1. MgHf [Pmmn]: r2SCAN meta-GGA energy above hull (E_hull) 42 meV atom⁻¹, E_coh 4.00 eV atom⁻¹, total density of states (TDOS) at E_F 0.50 per eV per atom, band value of the electronic specific heat coefficient 2.36 mJ/(mol K²), density 7.54 g/cc, formation energy per atom including spin-orbit coupling 0.035 eV atom⁻¹
2. VPt2Se4Te2 [C2/m]: PBEsol+DMFT Sommerfeld coefficient 66.276 mJ/(mol K²)
3. TiFeSi2 [No. 225]: PBEsol+DMFT Sommerfeld coefficient 41.24 mJ/(mol K²)
4. MgTiRh4Zn2 [No. 123]: r2SCAN meta-GGA energy above hull (E_hull) 0.0 meV atom⁻¹, E_coh 4.57 eV atom⁻¹, total density of states (TDOS) at E_F 0.36 per eV per atom, band value of the electronic specific heat coefficient 6.72 mJ/(mol K²), density 9.21 g/cc
5. Cr5Al2C3 [No. 166]: r2SCAN meta-GGA energy above hull (E_hull) 18 meV atom⁻¹, E_coh 4.83 eV atom⁻¹, total density of states (TDOS) at E_F 0.49 per eV per atom, band value of the electronic specific heat coefficient 11.5 mJ/(mol K²), density 5.36 g/cc
6. Ca3RhAu2 [No. 62]: r2SCAN meta-GGA energy above hull (E_hull) 38 meV atom⁻¹, E_coh 3.76 eV atom⁻¹, total density of states (TDOS) at E_F 0.50 per eV per atom, band value of the electronic specific heat coefficient 7.08 mJ/(mol K²), density 6.91 g/cc, formation energy per atom including spin-orbit coupling -0.678 eV atom⁻¹
7. Hf4AlGe [No. 124]: r2SCAN meta-GGA energy above hull (E_hull) 23 meV atom⁻¹, E_coh 6.00 eV atom⁻¹, total density of states (TDOS) at E_F 0.62 per eV per atom, band value of the electronic specific heat coefficient 8.76 mJ/(mol K²), density 11.43 g/cc, formation energy per atom including spin-orbit coupling -0.519 eV atom⁻¹
8. VAlB4 [No. 71]: r2SCAN meta-GGA energy above hull (E_hull) 22 meV atom⁻¹, E_coh 5.90 eV atom⁻¹, total density of states (TDOS) at E_F 0.21 per eV per atom, band value of the electronic specific heat coefficient 3.00 mJ/(mol K²), density 4.12 g/cc
9. ScBiAl2O6 [No. 146]: r2SCAN meta-GGA directionally averaged linear coefficient of thermal expansion (CTE) at room temperature 6.099 ×10⁻⁶ K⁻¹, heat-capacity-weighted average of the mode Grüneisen parameters at room temperature 1.058, heat capacity at constant pressure (300 K) 184.8 J/(mol K), third-law entropy at 298.15 K 165.1 J/(mol K)
10. TiRuNiAl [No. 99]: DFT (PBEsol) softest optical mode frequency at q = 0 (negative if unstable) 171.7 cm^-1, directionally averaged linear coefficient of thermal expansion (CTE) at room temperature 8.526 ×10⁻⁶ K⁻¹, CTE perpendicular to c at room temperature 6.567 ×10⁻⁶ K⁻¹, linear thermal expansion coefficient parallel to the c axis at room temperature 12.44 ×10⁻⁶ K⁻¹, heat-capacity-weighted average of the mode Grüneisen parameters at room temperature 1.765, heat capacity at constant pressure (300 K) 92.48 J/(mol K)
11. Fe2C [No. 140]: PBEsol+DMFT Sommerfeld coefficient 41.40 mJ/(mol K²)
12. YMgPd [No. 189]: r2SCAN meta-GGA energy above hull (E_hull) 0.0 meV atom⁻¹, E_coh 4.00 eV atom⁻¹, total density of states (TDOS) at E_F 0.83 per eV per atom, band value of the electronic specific heat coefficient 5.85 mJ/(mol K²), density 5.61 g/cc
13. HfZr3CN3 [No. 221]: DFT (PBEsol) softest optical mode frequency at q = 0 (negative if unstable) 168.9 cm^-1, directionally averaged linear coefficient of thermal expansion (CTE) at room temperature 5.945 ×10⁻⁶ K⁻¹, heat-capacity-weighted average of the mode Grüneisen parameters at room temperature 1.752, heat capacity at constant pressure (300 K) 157.36 J/(mol K), third-law entropy at 298.15 K 149.04 J/(mol K)
14. MgZn2BeO4 [No. 121]: r2SCAN meta-GGA vibrational entropy at 50 K 6.4 J/(mol K), vibrational entropy at 100 K 28.0 J/(mol K), vibrational entropy at 200 K 80.8 J/(mol K), vibrational entropy at 298 K 130.4 J/(mol K), vibrational entropy at 600 K 245.6 J/(mol K), vibrational entropy at 1000 K 341.6 J/(mol K)
15. TiNbCu4Al2 [P4/mmm], +1% biaxial strain in the (001) plane: PBEsol+DMFT Sommerfeld coefficient 18.120 mJ/(mol K²)
16. AgCuSb2Te2S2 [No. 36]: r²SCAN+rVV10, harmonic, at constant volume constant-volume heat capacity at 298 K (r2SCAN, harmonic approximation) 191.2 J/(mol K)
17. WRuIr6 [No. 123]: r2SCAN meta-GGA energy above hull (E_hull) 54 meV atom⁻¹, E_coh 7.28 eV atom⁻¹, total density of states (TDOS) at E_F 0.82 per eV per atom, band value of the electronic specific heat coefficient 15.52 mJ/(mol K²), density 20.93 g/cc, formation energy per atom including spin-orbit coupling -0.151 eV atom⁻¹
18. BaAuGa2Sn [No. 107]: r2SCAN meta-GGA energy above hull (E_hull) 0.0 meV atom⁻¹, E_coh 3.47 eV atom⁻¹, total density of states (TDOS) at E_F 0.40 per eV per atom, band value of the electronic specific heat coefficient 4.75 mJ/(mol K²), density 7.96 g/cc, formation energy per atom including spin-orbit coupling -0.601 eV atom⁻¹
19. Sc4MgRh2Cu [No. 166]: r2SCAN meta-GGA energy above hull (E_hull) 49 meV atom⁻¹, E_coh 4.64 eV atom⁻¹, total density of states (TDOS) at E_F 0.69 per eV per atom, band value of the electronic specific heat coefficient 12.96 mJ/(mol K²), density 5.51 g/cc
20. Pd8Zn2P [P4/mmm]: r2SCAN meta-GGA energy above hull (E_hull) 26 meV atom⁻¹, E_coh 3.99 eV atom⁻¹, total density of states (TDOS) at E_F 0.57 per eV per atom, band value of the electronic specific heat coefficient 14.9 mJ/(mol K²), density 10.43 g/cc
21. Ag4Co3IrTe8 [No. 166], -3% biaxial strain in the (0001) plane, other dimensions held: PBEsol+DMFT Sommerfeld coefficient 20.29 mJ/(mol K²)
22. V2InC [No. 166]: r2SCAN meta-GGA energy above hull (E_hull) 38 meV atom⁻¹, E_coh 5.24 eV atom⁻¹, total density of states (TDOS) at E_F 0.55 per eV per atom, band value of the electronic specific heat coefficient 5.20 mJ/(mol K²), density 7.08 g/cc
23. BaAu2Bi4 [No. 65]: r²SCAN+rVV10 energy above hull (E_hull) 81 meV atom⁻¹, E_coh 3.19 eV atom⁻¹, total density of states (TDOS) at E_F 0.38 per eV per atom, band value of the electronic specific heat coefficient 6.30 mJ/(mol K²), density 10.96 g/cc, formation energy per atom including spin-orbit coupling -0.331 eV atom⁻¹
24. Pd2AlSn4 [R-3m]: r2SCAN meta-GGA energy above hull (E_hull) 100 meV atom⁻¹, E_coh 3.86 eV atom⁻¹, total density of states (TDOS) at E_F 0.36 per eV per atom, band value of the electronic specific heat coefficient 5.95 mJ/(mol K²), density 7.72 g/cc, formation energy per atom including spin-orbit coupling -0.305 eV atom⁻¹
25. Tl2Cr2SiTe6 [C2/m]: r²SCAN+rVV10 energy above hull (E_hull) 56 meV atom⁻¹, E_coh 3.21 eV atom⁻¹, total density of states (TDOS) at E_F 0.19 per eV per atom, band value of the electronic specific heat coefficient 4.8 mJ/(mol K²), density 6.66 g/cc, formation energy per atom including spin-orbit coupling -0.278 eV atom⁻¹
26. W2HfMoS8 [No. 156]: PBEsol+DMFT Sommerfeld coefficient 2.42 mJ/(mol K²)
27. C16 NiZr2 [I4/mcm]: PBEsol+DMFT Sommerfeld coefficient 7.932 mJ/(mol K²) [measured: Sommerfeld coefficient 14.55 mJ/(mol K²) (CuAl2 type)]
28. NASICON-type CaZr4(PO4)6: r2SCAN meta-GGA vibrational entropy at 50 K 49 J/(mol K), vibrational entropy at 100 K 164 J/(mol K), vibrational entropy at 200 K 402 J/(mol K), vibrational entropy at 298 K 609 J/(mol K), vibrational entropy at 600 K 1074 J/(mol K), vibrational entropy at 1000 K 1480 J/(mol K)
29. V5Ru6As [No. 71]: r2SCAN meta-GGA energy above hull (E_hull) 45 meV atom⁻¹, E_coh 5.65 eV atom⁻¹, total density of states (TDOS) at E_F 0.63 per eV per atom, band value of the electronic specific heat coefficient 17.9 mJ/(mol K²), density 9.63 g/cc
30. KCePdSe3 [No. 11]: r²SCAN+rVV10 energy above hull (E_hull) 100 meV atom⁻¹, E_coh 4.35 eV atom⁻¹, total density of states (TDOS) at E_F 0.26 per eV per atom, band value of the electronic specific heat coefficient 3.72 mJ/(mol K²), density 5.18 g/cc
31. CuZr2Sb3 [P-4m2]: r2SCAN meta-GGA softest optical mode frequency at q = 0 (negative if unstable) 67.36 cm^-1, directionally averaged linear coefficient of thermal expansion (CTE) at room temperature 11.63 ×10⁻⁶ K⁻¹, heat-capacity-weighted average of the mode Grüneisen parameters at room temperature 1.848, heat capacity at constant pressure (300 K) 149.40 J/(mol K), third-law entropy at 298.15 K 234.30 J/(mol K)
32. CoCrSe3 [No. 36]: r2SCAN meta-GGA energy above hull (E_hull) 102 meV atom⁻¹, E_coh 3.66 eV atom⁻¹, total density of states (TDOS) at E_F 0.38 per eV per atom, band value of the electronic specific heat coefficient 4.45 mJ/(mol K²), density 6.27 g/cc